DFT results

| crystal | space group | case | theory | remark | result |
|---|---|---|---|---|---|
| KCuH₃ | I4/mmm, no. 139 | at the lattice parameters of KAuH₃ | MS1 | - | calculated band gap 1.60 eV |
| Ba₁₆Sn₇GeO₃₂ | C2/m, no. 12 | (201̄) facet | DFT-r2SCAN | - | surface energy 0.52 J/m² |
| PtSnTe | Pca21 | elements: metals | DFT-r2SCAN | - | energy of the cheapest swap of two unlike atoms 0.70 eV |
| crystalline Sr gate on HfSiO₄ | - | - | DFT-r2SCAN | a learned potential made the glass | work function of the parted electrode 2.584 eV; unrelaxed work of separation 3.001 J/m² |
| brannerite-type MgV₂O₆ | - | - | DFT-r2SCAN | - | calculated gap slope with log volume 1.83 eV; calculated least direct gap slope with log volume 2.14 eV; hydrostatic bulk modulus 33.1 GPa |
| Zr₃Co₈Ni | R3m, no. 160 | - | DFT-r2SCAN | - | volume 13.3 Å³ per atom |
| GeS2 | I-42d | Ho on Ge's site, in the growth that favours it most | r2SCAN with HSE06 band edges | further charges may be stable | formation energy with Fermi level in mid gap 1.75 eV |
| MnFe₅Ni₆ | Cmmm, no. 65 | - | DFT-r2SCAN | - | mean Bader charge (Mn) 0.57 e; mean Bader charge (Fe) 0.32 e; mean Bader charge (Ni) -0.36 e |
| Cu5SeS4 | R-3m | - | r2SCAN+rVV10 | - | net moment 0.00 μB per atom |
| SnHg₄Se₅ | I4̄, no. 82 | at the lattice parameters of SnCd₄Se₅ | DFT-HSE06 | - | calculated smallest direct gap 1.380 eV |
| GaPO₄ | R3̄, no. 148 | - | DFT-r2SCAN | - | electron density of states mass 0.64 m_e; effective density of conduction states at 300 K 1.3e+19 per cm³; distance to the next conduction band 1.38 eV; hole mass 50 m_e; hole density of states mass 17 m_e; effective density of valence states at 300 K 1.8e+21 per cm³ |
| Cu₂ZnSnS₄ | Pmn2₁, no. 31 | holes | HSE06 + SOC | - | highest power factor over relaxation time (with a coefficient of at least 100 microvolt per K, 300 K) 7.4 ×10¹⁰ W/(m K² s) |